crystal  symmetry  case  functional  result
orthorhombic TiMo3Se8  Pmm2  Sb on the Se site (Sb_Se) (site 3 of 4), site fraction 1/16  rVV10  substitution energy 1.77 eV
tetragonal Ca4ZnO5  I4  -  r2SCAN  relative change in cell parameter a (%) for a relative volume change of 1% 0.29; percent change in lattice parameter c per 1% change in volume 0.43